First-principles data

Compound  Symmetry  Method  Remark  Result
GdCo2B2  I4/mmm  TASK  -  net magnetic moment per formula unit 7.09 μB
CdTe (cadmium telluride)  P-3m1  GGA-PBE  -  net moment per formula unit 0.00 μB
Hf3NiPdPtAlSnSb  Cm  r²SCAN  -  magnetic moment 0.00 μB/formula unit
W2VSe4Te2  P3m1  TASK  -  magnetic moment per formula unit 1.00 μB
NaGaOS  Pmc21  r²SCAN  -  magnetic moment 0.00 μB per formula unit
Mn3Pt4Cu  P4/mmm  HSE03  not the ground state; doubtful: it relaxed to a cell whose proportions differ from the given one's by over 8%  total magnetic moment 14.12 μB per formula unit
AgPbI3  C2/m  r²SCAN  -  net magnetic moment per formula unit 0.00 μB
beta-GeSe2  P21/c  HSE06+D3  -  net magnetic moment 0.00 μB per formula unit
NH4FeS2  C2/c  r²SCAN  -  net moment 0.00 μB per formula unit
NaGaTe2  I4/mcm  HSEsol  -  net moment 0.00 μB/formula unit
Cu2Sb-type manganese aluminum germanide  P4/nmm  r²SCAN+rVV10  -  magnetic moment 2.35 μB per formula unit
GeNb6O16  P-1  r²SCAN  -  total spin moment per formula unit 0.00 μB
GaVF6  R-3  r²SCAN+rVV10  the magnetic order is undecided  total magnetic moment per formula unit 2.0 μB
C14 Nb2Co3Si  -  r²SCAN  the magnetic order is undecided  magnetic moment 0.00 μB per formula unit
Bi2Hf4N3  P-3m1  r²SCAN  -  total spin moment per formula unit 0.00 μB
La2CoCrO6  P21/c  r²SCAN+U  -  total spin moment 3.0 μB/formula unit
CuZn2AlTe4  I-42m  r²SCAN+rVV10  -  total magnetic moment 0.00 μB per formula unit
Mg2CdZnO4  I-42m  r²SCAN+rVV10  -  net magnetic moment 0.00 μB per formula unit
BiFeO4  P21212  r²SCAN+U  -  net moment 0.00 μB/formula unit
GaTa4Se8  F-43m  r²SCAN  -  net moment 0.00 μB/formula unit
Th2Zr3B10  P6/mmm  r²SCAN  -  total spin moment 0.00 μB per formula unit
U2Fe3Sn  P63/mmc  DFT-LDA  doubtful; another spin order may be lower  total magnetic moment 1.82 μB/formula unit
Mn3Ga2Al2  C2/m  r²SCAN  -  magnetic moment 0.00 μB per formula unit
CsPt9CuSiAs2  Pmma  r²SCAN  -  magnetic moment 0.00 μB/formula unit
LaMn2GeSi  I4mm  PBEsol+U  other calculations of this phase find no net moment  net moment per formula unit 3.5 μB
Mg(O2)F2  C2/m  r²SCAN+rVV10  -  total spin moment 0.00 μB per formula unit
Y2AuAl3  Cm  r²SCAN  -  total magnetic moment 0.52 μB/formula unit
B2 uranium arsenide  -  r²SCAN+SOC  -  net magnetic moment 2.84 μB/formula unit
Rh7Co2  P-31m  r²SCAN  not the ground state  net moment per formula unit 7.64 μB
Mg6LaTi  P4/mmm  HSE  not the ground state  magnetic moment 1.15 μB/formula unit
Ba2SeBr3  P-1  rev-vdW-DF2  -  total magnetic moment per formula unit 0.00 μB
LiSmO2  P21/c  r²SCAN  4f moments left out  magnetic moment per formula unit 0.00 μB